Simulation summary

compound, space group, method, result
CNRbS, Cm, r2SCAN+rVV10, volume of the unit cell 184.2 Å³; number of formula units Z 2; volume per atom 23.02 Å³
KO6ScTi2, P4/mmm, r2SCAN, volume of the unit cell (Z = 1) 112.6 Å³